Na₄CuO₃ (space group Cc, monoclinic) by DFT (r2SCAN) → hole eff. mass (7° from a) 2.6 m_e, effective mass of holes in the b direction 10 m_e, effective mass of holes at 7° to the ab-plane normal 39 m_e
GaAl₂Sb₃ (space group P3m1, trigonal) by DFT-PBEsol → cell volume per atom 29.1 Å³ per atom
NaCl-type GaN by DFT (r2SCAN) → distance to the convex hull 475 meV atom⁻¹, E_coh 3.99 eV/atom, mass density 7.42 g/cm3 [measured: GaN (P63mc): cohesive energy 203 kcal/mol (heat of atomisation at 298 K); GaN (hexagonal, P63mc): density 6.1 g/cm³ (293 K)]
Sr₂ZnAs₂ (space group Cmc2₁, orthorhombic) by r2SCAN+rVV10 → stiffness matrix element C11 108 GPa, stiffness matrix element C12 32.4 GPa, stiffness matrix element C13 29.7 GPa, stiffness matrix element C22 73.0 GPa, stiffness matrix element C23 36.1 GPa, stiffness matrix element C33 63.0 GPa
SnGeBi₄Te₈ (space group C2/m, monoclinic) by r2SCAN+rVV10 → mass density 7.267 g/cm3, average nearest-neighbor distance 3.048 Å, unit cell dimension a 28.24 Å, lattice constant b 4.378 Å, cell length c 7.603 Å, β angle of the conventional unit cell 95.31 degrees
CaGaON (space group Pca2₁, orthorhombic), temperature: 300, mass of: Ga, mass: 114.8 by Boltzmann equation in r2SCAN, with Ga's mass set to 114.8 → Tr(κ_ph)/3 at T = 300 K from the phonon Boltzmann equation at the r2SCAN level, with one atomic species assigned a different mass 7.18 W/m-K, maximum directional κ_L at 300 K from the r2SCAN phonon Boltzmann transport equation with one element's mass modified 8.41 W/m-K, minimum over directions of the lattice thermal conductivity κ_l at 300 K from r2SCAN Boltzmann transport with mass substitution on one element 5.58 W/m-K, r2SCAN-BTE phonon thermal conductivity anisotropy factor (highest/lowest direction) at 300 K after changing the atomic mass of one element 1.51, mean phonon thermal conductivity of the isotopically pure crystal at 300 K from the Boltzmann transport equation in r2SCAN, with the mass of one element altered 7.27 W/m-K, r²SCAN BTE mode-averaged phonon linewidth normalized by frequency at 300 K with mass substitution on one element 2.44 %
CuGe₂Se₄ (space group P4̄2m, tetragonal) by r2SCAN+rVV10 → mean Bader basin volume V_Bader of Cu 15.0 Å^3, mean Bader basin volume V_Bader of Ge 17.8 Å^3, mean Bader basin volume V_Bader of Se 29.1 Å^3
Y₅Ag₄Al (space group P4/mmm, tetragonal) by DFT (r2SCAN) → colour parameter L* 76, CIELAB a* (+ red, − green) 2, b* (CIELAB color) 10, chroma in the CIE L*a*b* colour space 10
SrAgSb₂ (space group Pnma, orthorhombic) by r2SCAN+rVV10 → EFG V_zz (Sr) 1.41 ×10²¹ V/m², strontium electric field gradient (EFG) asymmetry parameter 0.33, Sr quadrupolar coupling magnitude 10.4 MHz, highest Sr NQR frequency 1.72 MHz, EFG V_zz (Ag) 0.92 ×10²¹ V/m², silver electric field gradient (EFG) asymmetry parameter 0.03
HfZr₂Cu (space group P4/mmm, tetragonal), +0.8% biaxial strain in the (001) plane by hybrid DFT (HSE06) → softest optical mode frequency at q = 0 (negative if unstable) 98.67 cm-1
Cd₄S₂SeTe (space group I4̄2m, tetragonal) by PET-MAD-S 1.6+D3(BJ) (machine-learned potential) → cell volume per atom 28.0 Å³ per atom
MgRuGa (space group Cmcm, orthorhombic) by hybrid DFT (HSE06) → theoretical electronic band gap 0.00 eV